crystal, space group, case, functional, remark, result
VCoNi14, Amm2, -, r²SCAN + SOC, -, "orbital moments (spins along c, Co) 0.058 μB; orbital moments (spins along b, V) -0.006 μB; orbital moments (spins along b, Co) 0.066 μB"
Rb2Cu(SO4)2·6H2O, P21/c, -, DFT (r2SCAN), -, elastic constant (C44) 9.8 GPa; elastic constant (C55) 16.5 GPa; elastic constant (C66) 6.9 GPa; elastic constant (C15) -7.3 GPa; elastic constant (C25) 1.2 GPa; elastic constant (C35) -3.3 GPa
cubic ScAl3 (100)/cubic LaZn (110) stack, -, -, r²SCAN+rVV10, -, work of separation 2.25 J/m²; shortest distance across 2.59 Å; contact potential 1.22 eV
ZnVN2, R-3m, -, DFT (r2SCAN), -, formation energy -0.50 eV/atom
CeMoF6, P312, -, r²SCAN+U, -, energy above hull 80 meV/atom; density 4.38 g/cm³
C17H17BrN2, P-1, -, r²SCAN + SOC, -, valence spin splitting 0.00 meV; valence spin splitting coefficient α 0.00 eV Å; conduction spin splitting 0.00 meV; conduction spin splitting coefficient α 0.00 eV Å
W17O47, P2/m, "(100) surface, ending in O over W, O, O and WO2", DFT (r2SCAN), -, tensile surface stress averaged over directions 1.8 N/m
As2SeS2, P21/c, "F(Se) center, at the defect's most favorable μ limit", r²SCAN+rVV10 with HSE06 band edges, -, formation energy with Fermi level at valence band top (charge +1) 0.20 eV; formation energy with Fermi level at valence band top (charge 0) 1.22 eV; formation energy with Fermi level at valence band top (charge -1) 2.50 eV
Rb2MnU2S6, C2/m, -, r²SCAN+rVV10, -, states at Fermi level with spin-orbit coupling 0.21 per eV per atom
hexagonal InFeO3, P63/mmc, under 12 GPa pressure, MACE-MPA-0 (machine-learned potential), not the ground state; without LO-TO splitting, highest zone-center phonon frequency 606 cm-1
Ti(TeO3)2, P21/c, positive charge carriers (holes), r²SCAN + SOC, -, Seebeck coefficient at 900 K (doping 1e+18 per cm³) 830 μV/K; Seebeck coefficient at 900 K (doping 1e+19 per cm³) 631 μV/K; Seebeck coefficient at 900 K (doping 1e+20 per cm³) 433 μV/K; Seebeck coefficient at 900 K (doping 1e+21 per cm³) 236 μV/K
NaPa(AsO4)2, I-4m2, -, DFT (r2SCAN), -, energy above hull 0.0 meV/atom; cohesive energy 5.20 eV/atom; density 5.65 g/cm³; formation energy with spin-orbit coupling -2.211 eV/atom
C20H20N4, P-1, -, hybrid DFT (HSE06), -, computed least direct gap 3.86 eV; computed band gap with spin-orbit coupling 3.86 eV
Mn2Co21B6, Fm-3m, -, DFT (r2SCAN), -, density 8.31 g/cm³
HfAl8C7, R-3m, -, DFT (r2SCAN), -, formation energy -0.33 eV/atom
(010)-oriented monoclinic WO2 surface, P21/c, "O-terminated, with O and W beneath", r²SCAN+U, -, tensile surface stress averaged over directions 0.7 N/m
CsLa3F10, Fm-3m, -, DFT (r2SCAN), -, r2SCAN gap without the coupling 7.13 eV
CaB3O4(OH)3, P21/c, (110) surface, DFT (r2SCAN), -, surface energy 0.68 J/m2
BaZn2(PO4)2, P21/c, -, DFT (r2SCAN), without LO-TO splitting, highest zone-center phonon frequency 1125 cm-1
KZnAs, P63/mmc, electrons, HSE06 + SOC, -, Seebeck coefficient at 600 K (doping 1e+18 per cm³) -324 μV/K; Seebeck coefficient at 600 K (doping 1e+19 per cm³) -148 μV/K; Seebeck coefficient at 600 K (doping 1e+20 per cm³) -63 μV/K
Li2BeSiTe4, I-4, at 600 kelvin, r²SCAN+rVV10, -, lattice thermal conductivity 2.7 W/(m K); isotopically pure lattice thermal conductivity 2.7 W/(m K); lattice thermal conductivity in 100 nm grains 1.8 W/(m K); lattice thermal diffusivity 1.8 mm²/s; isochoric heat capacity 1.48 MJ/(m³ K); heat capacity weighted anharmonic linewidth percent of frequency 5.7
ScRhPt2, P4/mmm, +2% uniaxial deformation along [100], PET-OMat-S (machine-learned potential), -, lowest optical phonon at the zone centre (negative if imaginary) 116.3 cm⁻¹
TiAs2, C2/m, -, DFT (r2SCAN), -, nearest neighbours (As–As) 2.57 Å; nearest neighbours (Ti–As) 2.60 Å
Ti2Rh2SbAs, Pm, -, r²SCAN shifted to the HSE06 gap, -, refractive index at 589 nm (at 3° from a) 4.88; refractive index at 589 nm (along b) 4.88; refractive index at 589 nm (nearly perpendicular to the ab plane) 4.92